| formula | space group | method | remark | result |
|---|---|---|---|---|
| Rb$_2$NaVOF$_5$ | I4mm, #107 | r2SCAN+U | - | vibrational free energy (50 K) 46 meV/atom; vibrational free energy (100 K) 43 meV/atom; vibrational free energy (200 K) 28 meV/atom; vibrational free energy (298 K) 3 meV/atom; vibrational free energy (600 K) -113 meV/atom; vibrational free energy (1000 K) -323 meV/atom |
| La2NbIr3Be12 | P6/mmm | r2SCAN | - | formation energy -0.41 eV per atom |
| Ge(110) contacted by LaSn$_3$ | - | r2SCAN with HSE06 band edges | this method failed its lab check | electron barrier 0.53 eV; hole barrier 0.12 eV |
| BiAlO$_3$ | R3m, #160 | r2SCAN | without LO-TO splitting | highest zone-center phonon 663 cm⁻¹ |
| CsLiSiAs$_2$ | Cmme, #67 | r2SCAN+rVV10 | - | distance to the next valence band 0.43 eV |
| rhombohedral YOF(0001)/cubic GaP(111)B heterointerface | - | r2SCAN+rVV10 with HSE06 band edges | - | valence offset (film less substrate) -2.90 eV; conduction offset (film less substrate) 1.54 eV |
| Na$_3$Y$_2$CrO$_6$ | C2/m, #12 | r2SCAN+U | - | volume 12.6 Å³ per atom |
| C$_{38}$H$_{34}$N$_6$ | P$\bar{1}$, #2 | r2SCAN+rVV10 shifted to the HSE06 gap | - | theoretical onset above band gap 0.02 eV; onset of direct absorption at 10 per μm 2.04 eV; efficiency of an ideal solar cell 0.5 μm thick by direct absorption 20.6 % |